formula; space group; case; method; remark; result
AuF2 (gold difluoride); Cmce; uniaxial strain ε = +1% along [001]; vdW-DF2; doubtful: the differences between the cells may be largely numerical noise or rounding; lowest optical phonon at the zone centre (negative if imaginary) 67.78 cm⁻¹
Li2MgGeTe4; I-4; +2% biaxial strain parallel to (001), zero out-of-plane strain; r2SCAN; -; "lowest optical phonon at the zone centre (negative if imaginary) 47.11 cm⁻¹; mean electronic relative permittivity 5.956; long-wavelength refractive index (mean over directions) 2.441"
Nb3W2V; P4/mmm; -; r2SCAN; -; lowest optical phonon at the zone centre (negative if imaginary) 64.00 cm⁻¹
Sb2S2Se; R-3m; -; PET-OMat-S+D3(BJ) (machine-learned potential); -; lowest optical phonon at the zone centre (negative if imaginary) 55.59 cm⁻¹
ZrNiGe; P4/nmm; -; PET-OMat-S (machine-learned potential); -; lowest optical phonon at the zone centre (negative if imaginary) 109.7 cm⁻¹
Zr2As; I4/mmm; +2% uniaxial strain along [001], other dimensions held; PET-OMAD-S (machine-learned potential); -; lowest optical phonon at the zone centre (negative if imaginary) 95.98 cm⁻¹
CuAlO2; Pna21; -; PBEsol; -; lowest optical phonon at the zone centre (negative if imaginary) 67.13 cm⁻¹
TiZn2Si; P4/mmm; (001) biaxial strain, ε = -2%; LDA; -; lowest optical phonon at the zone centre (negative if imaginary) 160.8 cm⁻¹
Ti3TaMoAl; I4/mmm; -; PET-MAD-S 1.6 (machine-learned potential); -; lowest optical phonon at the zone centre (negative if imaginary) 76.03 cm⁻¹
NaLi2BrI2; I4/mmm; pressure: 4 GPa; PBEsol; -; "lowest optical phonon at the zone centre (negative if imaginary) 45.23 cm⁻¹; mean electronic relative permittivity 4.146; long-wavelength refractive index (mean over directions) 2.036; birefringence (extraordinary less ordinary index) -0.029"
1T-vanadium ditelluride; P-3m1; (0001) biaxial strain, ε = -1.5%; rVV10; -; lowest optical phonon at the zone centre (negative if imaginary) 98.03 cm⁻¹
A15 V3Pt; -; (001) biaxial strain, ε = +0.8%; r2SCAN; -; lowest optical phonon at the zone centre (negative if imaginary) 91.12 cm⁻¹
YCu4Zn2; I4/mmm; -; PET-OMat-S (machine-learned potential); -; lowest optical phonon at the zone centre (negative if imaginary) 97.83 cm⁻¹
Nb4Mo3Pt; Pmmm; +4.5% biaxial strain parallel to (001), zero out-of-plane strain; HSE06; -; lowest optical phonon at the zone centre (negative if imaginary) 49.03 cm⁻¹
Ge3N2O3; Cmcm; at the lattice parameters of Ti3N2O3; PBEsol; -; "lowest optical phonon at the zone centre (negative if imaginary) 37.39 cm⁻¹; mean electronic relative permittivity 5.691; long-wavelength refractive index (mean over directions) 2.385"
Tl3TaS4; I-43m; -; PBEsol; -; "lowest optical phonon at the zone centre (negative if imaginary) 27.64 cm⁻¹; mean electronic relative permittivity 7.258; long-wavelength refractive index (mean over directions) 2.694; birefringence (extraordinary less ordinary index) 0.000"